tetragonal FeIn₃ (space group P4₂/mnm), on the lattice of RuIn3 | r2SCAN | near-Fermi-level density of states (DOS, window half-width ≈ 0.4 eV): 0.453 states/eV per atom | spin polarisation near the Fermi level: -3.44 % | arithmetic mean of the Voigt and Reuss shear moduli: 24.94 GPa | VRH-averaged elastic modulus E: 63.59 GPa | elastic stiffness coefficient c11: 73.74 GPa | elastic stiffness coefficient c12: 24.28 GPa
hexagonal ordered V₂In₀.₅Al₀.₅N (space group P6̄m2) | r2SCAN | average atomic basin volume of vanadium from Bader analysis: 10.7 Å3 | average atomic basin volume of indium from Bader analysis: 20.6 Å3 | average atomic basin volume of aluminum from Bader analysis: 16.5 Å3 | average atomic basin volume of nitrogen from Bader analysis: 10.0 Å3
tetragonal Mn₂Ru₂Al(110) (space group I4/mmm) | r2SCAN | E_vac − EF: 4.67 eV
triclinic Y₂AgBiAl₂Ti₂O₁₂(100) (space group P1) | r2SCAN | E_surf: 1.02 J/m^2
rhombohedral arsenic trichloride (space group R3̄), at 6 GPa | HSE06+D3 | volume: 22.5 Å³/atom
monoclinic CrTeSe₄ (space group C2/m) | HSE06 | computed smallest direct band-gap energy Eg,dir: 0.41 eV
tetragonal Co₅CuAl₄ (space group P4/mmm), at 5 GPa | r2SCAN | volume: 11.0 Å³/atom
hexagonal KZnP (space group P6₃/mmc) | LAK | theoretical density: 3.05 g/cc | formation energy with respect to competing phases: -121 meV atom⁻¹